Computed values

PET-OMAD-S (machine-learned potential) predicts that GaHg2CuS4 (I-4) has a cell volume of 343.5 Å³ and a number of atoms in the cell of 16.
DFT (PBEsol) predicts that Ga2Sr2O5 (Immm) has a cell volume of 369.3 Å³ and a number of formula units Z of 2.
PBE+U gives Co9EuSi4 (I4/mcm) a cell volume (Z = 4) of 689.4 Å³.
r2SCANh gives Sc16W15N48S (R3) a cell volume (hexagonal axes) of 2777 Å³ and a number of formula units Z of 3.
DFT (PBE) gives Sn2HfO6 (P-3m1) a cell volume (Z = 1) of 100.7 Å³ and a volume per atom of 11.19 Å³.
hybrid DFT (HSE06) predicts that Sn2S5 (C2/m) has a cell volume (Z = 2) of 394.5 Å³.
DFT (r2SCAN) predicts that MoNbCN (P3m1) has a cell volume (8 atoms) of 86.14 Å³.
hybrid DFT (HSE06) gives GeO (P2_12_12_1) a cell volume (Z = 8) of 252.3 Å³.
DFT (r2SCAN) gives half-Heusler FeTaSb a cell volume (12 atoms) of 206.8 Å³.
SevenNet-0 (machine-learned potential) predicts that Al2NiRu (P4/mmm) has a cell volume (Z = 1) of 51.81 Å³.
r2SCAN+D3(BJ)-ATM gives TiZr2HfO8 (I-4) a cell volume (24 atoms) of 262.9 Å³.
MS2 gives CuGaSe2 (I-42m) a cell volume (Z = 4) of 377.6 Å³.
rev-vdW-DF2 gives Bi2O2Se (R3m) a cell volume (hexagonal axes) of 302.0 Å³ and a number of formula units Z of 3.
DFT (r2SCAN) predicts that Y2RhIr3Si4 (P-4m2) has a cell volume (10 atoms) of 163.6 Å³.
PET-MAD-S 1.6 (machine-learned potential) predicts that D022 Ga3Ta has a cell volume (Z = 2) of 123.6 Å³.
WC gives WNb (Cmmm) a cell volume of 66.28 Å³ and a number of formula units Z of 2.
DFT (r2SCAN) predicts that Zr4Sc2MgO12 (P-1) has a cell volume (Z = 1) of 219.8 Å³.
EAM (force field) gives Zr2Ag (Fmmm) (remark: doubtful: it relaxed to a cell whose proportions differ from the given one's by over 8%) a cell volume (12 atoms) of 256.8 Å³.
r2SCAN+rVV10 gives C6H2N10O10 (P2_1/c) a cell volume (56 atoms) of 631.7 Å³.
DFT (r2SCAN) predicts that FeScSi3 (I4mm) has a cell volume of 146.7 Å³, a number of formula units Z of 2 and a volume per atom of 14.67 Å³.
r2SCAN+D3(BJ) predicts that Zr3S2Te4 (P3m1) has a cell volume of 252.8 Å³, a number of atoms in the cell of 9 and a volume per atom of 28.09 Å³.
PET-OMat-S (machine-learned potential) predicts that Sn2FeZrHf5 (Amm2) has a cell volume (Z = 2) of 375.5 Å³.
DFT (r2SCAN) gives PdNbTa (I4mm) a cell volume (Z = 2) of 100.7 Å³.
SevenNet-l3i5 (machine-learned potential) gives Ru2LaCaO6 (Fm-3m) a cell volume (40 atoms) of 497.6 Å³.
DFT (r2SCAN) predicts that AlK2CsO3 (C2/m) has a cell volume of 527.8 Å³ and a number of atoms in the cell of 28.
hybrid DFT (HSE06) predicts that Ta3AlC2 (P63/mmc) has a cell volume of 157.5 Å³ and a number of formula units Z of 2.
DFT (r2SCAN) gives Ga12PdLa4 (Im-3m) a cell volume (34 atoms) of 704.8 Å³.
DFT (r2SCAN) gives NbTaLi2O4 (P-6m2) a cell volume of 76.00 Å³ and a number of atoms in the cell of 8.
WC predicts that Ruddlesden-Popper ZrSr2O4 (I4/mmm) has a cell volume (Z = 2) of 214.4 Å³.
DFT (PBE) predicts that AlSbO4 (Cmmm) has a cell volume (12 atoms) of 127.0 Å³ and a volume per atom of 10.58 Å³.
optB88-vdW gives CuCl (P4/nmm) (remark: doubtful: it relaxed to a cell whose proportions differ from the given one's by over 8%) a cell volume (4 atoms) of 76.60 Å³.
rev-vdW-DF2 gives ZnSn7O8 (Cm) a cell volume (32 atoms) of 546.6 Å³.